Calculated properties

Crystal & Symmetry & Case & Theory & Remark & Total energy with respect to the Pmn21-ordered phase [meV per atom] \\
\hline
tetragonal SnPb$_{3}$S$_{4}$ & P4/mmm, no. 123 & Pm$\bar{3}$m-ordered & WC & doubtful: it includes the strain energy of another functional's geometry & -9.098 \\